Pd<sub>6</sub>PtZn<sub>2</sub> (P4<sub>2</sub>/mnm, No. 136) was studied in r2SCAN, where its E above hull equals 18 meV atom⁻¹, its crystal binding energy relative to isolated atoms equals 4.01 eV atom⁻¹, its density of states at the Fermi level equals 0.88 per eV per atom, its γ<sub>band</sub> equals 18.63 mJ/(mol K²), its crystallographic density D<sub>x</sub> equals 12.17 g/cc and its formation energy with SOC equals -0.311 eV atom⁻¹.

K3Cu2NiF9 (P-3m1) was studied in r2SCAN+U, where its E above hull equals 20 meV atom⁻¹, its density of states at the Fermi level equals 0.10 per eV per atom, its γ<sub>band</sub> equals 3.5 mJ/(mol K²) and its crystallographic density D<sub>x</sub> equals 4.08 g/cc.